First-principles data

formula	symmetry	functional	unit-cell volume [Å³]	number of atoms in the cell
tetragonal Be$_3$P$_2$Se$_2$	I4$_1$/amd	r2SCAN+rVV10	460.9	28